Computed values

r²SCAN+rVV10 run on tetragonal cesium copper oxide (CsCuO) (space group I4/mmm) finished: depth of the self-trapped hole's level = 0.56 eV, hole self-trapping energy = 0.188 eV
r²SCAN+rVV10 run on Na2RaCl4 (space group Cmcm) finished: electron mass (along a) = 0.46 m_e, electron mass (along b) = 0.72 m_e, electron mass (along c) = 0.82 m_e